Simulation summary

r2SCAN run on Gd3SbO7 (Cmcm) finished: Bader volume averaged over Gd sites = 14.5 Å^3, Bader volume averaged over Sb sites = 9.0 Å^3, Bader volume averaged over O sites = 14.0 Å^3
r2SCAN run on a-La18.18O63.64Si18.18, Cl_O, mean across sites, Fermi energy at the valence band edge, with molecular Cl2 and molecular O2 as reference states (remark: the same calculation in HSE06 failed its lab check; a learned potential made the glass) finished: formation energy E^f[X^q] at q = +1 = -0.28 eV, formation energy E^f[X^q] at q = 0 = 3.87 eV, formation energy E^f[X^q] at q = -1 = 7.22 eV
r2SCAN run on LiSc2NbN4 (Fmm2) finished: a-axis hole mass m_h,a = 0.64 m0, hole effective mass along c = 0.67 m0, m_h* (∥ b) = 22 m0
PBEsol run on NbVN2 (Pmm2), 2 + 2 superlattice finished: heat of formation = -1.28 eV/atom
r2SCAN with HSE06 band edges run on CaGe2O5 (P-1) finished: p-type doping limit above the VBM = 1.14 eV, n-type pinning energy below the conduction band minimum = 0.19 eV
r2SCAN run on Ta4Co3Au2 (I4/mmm), (001)-oriented surface finished: work function = 4.43 eV
r2SCAN run on MnCo2Zn2 (R-3m) finished: number of 3d electrons per manganese atom in filled states = 5.8, occupied Mn 3d band centre relative to E_F = -2.34 eV, number of 3d electrons per cobalt atom in filled states = 8.0, occupied Co 3d band centre relative to E_F = -2.01 eV, number of 3d electrons per zinc atom in filled states = 10, occupied Zn 3d band centre relative to E_F = -7.42 eV
r2SCAN run on Y2CuAuO4 (P-6m2) (remark: signs depend on the cell's orientation) finished: d22 coefficient = -0.5 pC/N
r2SCAN run on Na4HfO4 (P-1) finished: Bader partial charge averaged over Na sites = 0.86 e, Bader partial charge averaged over Hf sites = 2.42 e, Bader partial charge averaged over O sites = -1.47 e
r2SCAN+rVV10 run on MgCd2SeS2 (Cc) finished: B_0 = 59 GPa
PBEsol run on Li2PbGeTe2SSe (Cm) (remark: doubtful) finished: static dielectric constant ε_0 = 30.4
r2SCAN run on BaGaGe (P6_3/mmc), (0001)-oriented surface, top layer Ba, then Ga and, on the other side, top layer Ga, then Ge finished: surface energy averaged over both terminations = 0.84 J m⁻², azimuthally averaged mean surface stress (tensile > 0) = 0.4 N/m
r2SCAN run on Ag2O (Ibam) finished: conduction-band density-of-states effective mass = 0.97 m0, N_C (300 K) = 2.4e+19 cm⁻³, ΔE to next CB = 2.00 eV, hole mass = 0.96 m0, hole density-of-states effective mass = 1.1 m0, N_v at room temperature = 3e+19 cm⁻³
r2SCAN run on Am2(CO3)2(C2O4)·2H2O (Amm2) finished: volume = 13.8 Å³/atom
r2SCAN+rVV10 run on MgSb2S4 (C2/m) finished: volume = 25.8 Å³/atom
r2SCAN run on SrGeTeO6 (P312) finished: κ_L along a at room temperature (BTE, r2SCAN) = 12.30 W m⁻¹ K⁻¹, b-axis lattice thermal conductivity at room temperature from the Boltzmann transport equation with r2SCAN = 12.30 W m⁻¹ K⁻¹, κ_ph ∥ c (300 K, BTE, r2SCAN) = 5.68 W m⁻¹ K⁻¹, phonon mean-free-path at a normalised accumulated thermal conductivity of 0.5 at room temperature (Peierls–Boltzmann equation, r²SCAN) = 35.0 nm, isotope-pure κ_ph at room temperature, averaged over directions (BTE, r2SCAN) = 10.27 W m⁻¹ K⁻¹, relative weight of four-phonon processes in the scattering of heat-conducting phonons at room temperature (r2SCAN Boltzmann transport) = 5.1 %
r2SCAN run on KAc2NpO6(O2) (P2/m) finished: conduction-band density-of-states effective mass = 12 m0, N_C (300 K) = 9.8e+20 cm⁻³, ΔE to next CB = 0.65 eV, hole mass = 8.3 m0, hole density-of-states effective mass = 8.8 m0, N_v at room temperature = 6.6e+20 cm⁻³
r2SCAN run on LaAl12O19 (P63mc) finished: number of 2p electrons per oxygen atom in filled states = 4.5, occupied O 2p band centre relative to E_F = -8.84 eV
r2SCAN+rVV10 run on Pd2RhTe6 (C2/m) finished: electric field gradient V_zz at Pd = -1.22 ×10²¹ V/m², asymmetry parameter η of the Pd EFG tensor = 0.57, absolute value of the nuclear quadrupole coupling constant of palladium = 19.4 MHz, highest zero-field quadrupole resonance frequency of the Pd nuclei = 5.53 MHz, electric field gradient V_zz at Rh = 1.60 ×10²¹ V/m², asymmetry parameter η of the Rh EFG tensor = 0.84
r2SCAN run on Hf2Ni2P3 (C2/m), (001) surface, no spin finished: γ_surf = 1.35 J m⁻²
r2SCAN+rVV10 run on BaAg2HfS4 (I222) finished: G-modulus = 14.3 GPa, modulus of elasticity in tension = 38.6 GPa, lateral contraction ratio ν = 0.35, calculated density = 5.56 g cm⁻³, incompressibility K = 41.7 GPa, universal anisotropy index A^U = 0.60
r2SCAN run on La3CoAl (C2/m) finished: resistivity × MFP, worst axis = 40.9 ×10⁻¹⁶ Ω m²
r2SCAN run on LaAlSi2S6 (R3) finished: heat of formation = -1.16 eV/atom
r2SCAN run on PrAlSi2 (P-3m1) finished: 11 component of the elastic stiffness tensor in Voigt notation = 134 GPa, 12 component of the elastic stiffness tensor in Voigt notation = 64.4 GPa, 13 component of the elastic stiffness tensor in Voigt notation = 50.8 GPa, 33 component of the elastic stiffness tensor in Voigt notation = 129 GPa, 44 component of the elastic stiffness tensor in Voigt notation = 53.5 GPa, 14 component of the elastic stiffness tensor in Voigt notation = 13.8 GPa